According to PET-MAD-S 1.6 (machine-learned potential), FrRbK2BrCl3 [Pm] has a Voigt–Reuss–Hill shear modulus of 8.34 GPa, a VRH-averaged elastic modulus E of 21.21 GPa, a frequency of the highest optical mode at Γ in the computed cell of 142.5 cm-1, a mixing energy relative to FrRbK2Cl4 and FrRbK2Br4 in the P2/m structure of 0.847 meV per atom, a Poisson's ratio ν_H in the Hill approximation of 0.271 and an isotropic aggregate V_P of 2.893 km/s.
At the PET-OMat-S (machine-learned potential) level, WTiC2 [P-6] shows a Voigt–Reuss–Hill shear modulus of 108.5 GPa, a VRH-averaged elastic modulus E of 285.6 GPa, a single-crystal elastic constant C11 of 363.7 GPa, a single-crystal elastic constant C12 of 222.6 GPa, a single-crystal elastic constant C13 of 138.7 GPa and a single-crystal elastic constant C33 of 615.9 GPa.
According to PET-OMat-S (machine-learned potential), Li2Ba2PBi [P-6m2] has a Voigt–Reuss–Hill shear modulus of 22.31 GPa, a VRH-averaged elastic modulus E of 53.98 GPa, a single-crystal elastic constant C11 of 63.67 GPa, a single-crystal elastic constant C12 of 18.02 GPa, a single-crystal elastic constant C13 of 17.54 GPa and a single-crystal elastic constant C33 of 47.74 GPa.